{"compound": "Mg₂TaNb₂O₈", "space_group": "P-1, No. 2", "method": "DFT-r2SCAN", "elastic stiffness C44 [GPa]": 94.6, "elastic stiffness C55 [GPa]": 84.1, "elastic stiffness C66 [GPa]": 96.2, "elastic stiffness C14 [GPa]": -15.2, "elastic stiffness C15 [GPa]": -12.8, "elastic stiffness C16 [GPa]": -4.8}
{"compound": "EuRhSi₃", "space_group": "I4mm, No. 107", "method": "DFT-r2SCAN", "elastic stiffness C11 [GPa]": 181, "elastic stiffness C12 [GPa]": 68.6, "elastic stiffness C13 [GPa]": 80.3, "elastic stiffness C33 [GPa]": 209, "elastic stiffness C44 [GPa]": 65.6, "elastic stiffness C66 [GPa]": 54.4}
{"compound": "CuMgMn₄O₈", "space_group": "P1, No. 1", "method": "r2SCAN+U", "elastic stiffness C44 [GPa]": 66.9, "elastic stiffness C55 [GPa]": 69.7, "elastic stiffness C66 [GPa]": 24.0, "elastic stiffness C14 [GPa]": -3.2, "elastic stiffness C15 [GPa]": 4.2, "elastic stiffness C16 [GPa]": -0.7}
{"compound": "Zn₂CoTa₂O₈", "space_group": "C2/c, No. 15", "method": "r2SCAN+U", "elastic stiffness C11 [GPa]": 206, "elastic stiffness C12 [GPa]": 119, "elastic stiffness C13 [GPa]": 82.3, "elastic stiffness C22 [GPa]": 278, "elastic stiffness C23 [GPa]": 131, "elastic stiffness C33 [GPa]": 262}
{"compound": "Y3BiTe2", "space_group": "Immm", "method": "r2SCAN+rVV10", "elastic stiffness C44 [GPa]": 17.8, "elastic stiffness C55 [GPa]": 73.4, "elastic stiffness C66 [GPa]": 17.2}
{"compound": "Hf4C2BiSe", "space_group": "P-6m2", "method": "DFT-r2SCAN", "elastic stiffness C11 [GPa]": 248, "elastic stiffness C12 [GPa]": 113, "elastic stiffness C13 [GPa]": 92.2, "elastic stiffness C33 [GPa]": 263, "elastic stiffness C44 [GPa]": 99.2}
{"compound": "Sr₄GeP", "space_group": "P4/mmm, No. 123", "method": "DFT-r2SCAN", "elastic stiffness C11 [GPa]": 59.7, "elastic stiffness C12 [GPa]": 32.3, "elastic stiffness C13 [GPa]": 10.8, "elastic stiffness C33 [GPa]": 79.9, "elastic stiffness C44 [GPa]": 13.2, "elastic stiffness C66 [GPa]": 34.6}
{"compound": "ZrPt₅Zn₄", "space_group": "P4/mmm, No. 123", "method": "DFT-r2SCAN", "remark": "elastically unstable", "elastic stiffness C11 [GPa]": 113, "elastic stiffness C12 [GPa]": 263, "elastic stiffness C13 [GPa]": 184, "elastic stiffness C33 [GPa]": 236, "elastic stiffness C44 [GPa]": 92.7, "elastic stiffness C66 [GPa]": 85.3}
{"compound": "NbFeB3", "space_group": "Cmcm", "method": "DFT-r2SCAN", "elastic stiffness C44 [GPa]": 202, "elastic stiffness C55 [GPa]": 234, "elastic stiffness C66 [GPa]": 201}
{"compound": "C10H12CdN4O4", "space_group": "P-1", "method": "r2SCAN+rVV10", "elastic stiffness C45 [GPa]": 3.5, "elastic stiffness C46 [GPa]": 0.1, "elastic stiffness C56 [GPa]": -1.1}
{"compound": "C₁₈H₃₃N₃O₅", "space_group": "P1, No. 1", "method": "r2SCAN+rVV10", "elastic stiffness C11 [GPa]": 27.5, "elastic stiffness C12 [GPa]": 6.6, "elastic stiffness C13 [GPa]": 3.4, "elastic stiffness C22 [GPa]": 16.9, "elastic stiffness C23 [GPa]": 6.2, "elastic stiffness C33 [GPa]": 29.8}
{"compound": "BaSbF₇", "space_group": "P-1, No. 2", "method": "DFT-r2SCAN", "elastic stiffness C24 [GPa]": -5.4, "elastic stiffness C25 [GPa]": 0.3, "elastic stiffness C26 [GPa]": 2.6, "elastic stiffness C34 [GPa]": -1.6, "elastic stiffness C35 [GPa]": -1.8, "elastic stiffness C36 [GPa]": 1.1}
{"compound": "C₁₁H₁₂O₆", "space_group": "P-1, No. 2", "method": "r2SCAN+rVV10", "elastic stiffness C11 [GPa]": 24.1, "elastic stiffness C12 [GPa]": 9.9, "elastic stiffness C13 [GPa]": 2.9, "elastic stiffness C22 [GPa]": 20.0, "elastic stiffness C23 [GPa]": 7.0, "elastic stiffness C33 [GPa]": 46.1}
{"compound": "AuTiS₂", "space_group": "R-3m, No. 166", "method": "DFT-r2SCAN", "elastic stiffness C11 [GPa]": 122, "elastic stiffness C12 [GPa]": 33.8, "elastic stiffness C13 [GPa]": 71.9, "elastic stiffness C33 [GPa]": 343, "elastic stiffness C44 [GPa]": 19.2, "elastic stiffness C14 [GPa]": -3.0}
{"compound": "Sb₃AsS₆", "space_group": "Pmc2₁, No. 26", "method": "r2SCAN+rVV10", "elastic stiffness C11 [GPa]": 103, "elastic stiffness C12 [GPa]": 24.6, "elastic stiffness C13 [GPa]": 18.0, "elastic stiffness C22 [GPa]": 38.5, "elastic stiffness C23 [GPa]": 15.2, "elastic stiffness C33 [GPa]": 29.9}
{"compound": "BiP (bismuth phosphide)", "space_group": "C2/m, No. 12", "method": "r2SCAN+rVV10", "elastic stiffness C11 [GPa]": 61.3, "elastic stiffness C12 [GPa]": 15.4, "elastic stiffness C13 [GPa]": 13.9, "elastic stiffness C22 [GPa]": 162, "elastic stiffness C23 [GPa]": 0.6, "elastic stiffness C33 [GPa]": 73.9}
{"compound": "TaPd5Ag2", "space_group": "I4/mmm", "method": "DFT-r2SCAN", "elastic stiffness C11 [GPa]": 235, "elastic stiffness C12 [GPa]": 138, "elastic stiffness C13 [GPa]": 134, "elastic stiffness C33 [GPa]": 208, "elastic stiffness C44 [GPa]": 62.4, "elastic stiffness C66 [GPa]": 92.0}
{"compound": "Zr₅Rh", "space_group": "C2/m, No. 12", "method": "DFT-r2SCAN", "elastic stiffness C44 [GPa]": 43.0, "elastic stiffness C55 [GPa]": 46.8, "elastic stiffness C66 [GPa]": 41.1, "elastic stiffness C15 [GPa]": -4.3, "elastic stiffness C25 [GPa]": -9.2, "elastic stiffness C35 [GPa]": 16.9}
{"compound": "orthorhombic vanadium pentoxide", "space_group": "Pmmn, No. 59", "method": "r2SCAN+rVV10", "elastic stiffness C11 [GPa]": 270, "elastic stiffness C12 [GPa]": 131, "elastic stiffness C13 [GPa]": 41.6, "elastic stiffness C22 [GPa]": 221, "elastic stiffness C23 [GPa]": 56.7, "elastic stiffness C33 [GPa]": 48.5}
{"compound": "C₁₂H₈CdI₂N₂", "space_group": "C2/c, No. 15", "method": "r2SCAN+rVV10", "elastic stiffness C46 [GPa]": -0.3}
{"compound": "Ni6ZnAl5", "space_group": "Cmmm", "method": "DFT-r2SCAN", "elastic stiffness C44 [GPa]": 132, "elastic stiffness C55 [GPa]": 133, "elastic stiffness C66 [GPa]": 30.8}
{"compound": "Nb₂VIr", "space_group": "Ama2, No. 40", "method": "DFT-r2SCAN", "elastic stiffness C44 [GPa]": 157, "elastic stiffness C55 [GPa]": 89.9, "elastic stiffness C66 [GPa]": 90.7}
{"compound": "G-phase V₆Ni₁₆Si₇", "method": "DFT-r2SCAN", "elastic stiffness C11 [GPa]": 332, "elastic stiffness C12 [GPa]": 136, "elastic stiffness C44 [GPa]": 112}
{"compound": "AlPSe", "space_group": "C2/m, No. 12", "method": "r2SCAN+rVV10", "elastic stiffness C46 [GPa]": -7.0}
{"compound": "Cr₂IrN", "space_group": "R3m, No. 160", "method": "DFT-r2SCAN", "elastic stiffness C11 [GPa]": 434, "elastic stiffness C12 [GPa]": 97.0, "elastic stiffness C13 [GPa]": 127, "elastic stiffness C33 [GPa]": 510, "elastic stiffness C44 [GPa]": 135, "elastic stiffness C14 [GPa]": -10.8}
{"compound": "ThOs2Si2", "space_group": "I4/mmm", "method": "DFT-r2SCAN", "elastic stiffness C11 [GPa]": 327, "elastic stiffness C12 [GPa]": 150, "elastic stiffness C13 [GPa]": 121, "elastic stiffness C33 [GPa]": 287, "elastic stiffness C44 [GPa]": 104, "elastic stiffness C66 [GPa]": 136}
{"compound": "Ba₃SrRhO₆", "space_group": "R-3c, No. 167", "method": "DFT-r2SCAN", "elastic stiffness C11 [GPa]": 148, "elastic stiffness C12 [GPa]": 71.7, "elastic stiffness C13 [GPa]": 59.4, "elastic stiffness C33 [GPa]": 194, "elastic stiffness C44 [GPa]": 43.0, "elastic stiffness C14 [GPa]": -2.1}
{"compound": "ordered In₀.₅Al₀.₅N", "space_group": "Pna2₁, No. 33", "method": "DFT-r2SCAN", "elastic stiffness C11 [GPa]": 298, "elastic stiffness C12 [GPa]": 126, "elastic stiffness C13 [GPa]": 94.3, "elastic stiffness C22 [GPa]": 297, "elastic stiffness C23 [GPa]": 103, "elastic stiffness C33 [GPa]": 323}
{"compound": "Ba₃Ga₂Sb₄", "space_group": "C2/m, No. 12", "method": "r2SCAN+rVV10", "elastic stiffness C11 [GPa]": 62.1, "elastic stiffness C12 [GPa]": 21.1, "elastic stiffness C13 [GPa]": 17.0, "elastic stiffness C22 [GPa]": 56.6, "elastic stiffness C23 [GPa]": 35.2, "elastic stiffness C33 [GPa]": 55.7}
{"compound": "CuPdAsS₂", "space_group": "Cmc2₁, No. 36", "method": "DFT-r2SCAN", "elastic stiffness C11 [GPa]": 148, "elastic stiffness C12 [GPa]": 94.0, "elastic stiffness C13 [GPa]": 59.3, "elastic stiffness C22 [GPa]": 156, "elastic stiffness C23 [GPa]": 61.6, "elastic stiffness C33 [GPa]": 198}
{"compound": "RhPS4", "space_group": "P-1", "method": "r2SCAN+rVV10", "elastic stiffness C45 [GPa]": 1.7, "elastic stiffness C46 [GPa]": 0.5, "elastic stiffness C56 [GPa]": 4.4}
{"compound": "La3Mg3Ga8", "space_group": "Immm", "method": "DFT-r2SCAN", "elastic stiffness C44 [GPa]": 40.9, "elastic stiffness C55 [GPa]": 51.7, "elastic stiffness C66 [GPa]": 63.0}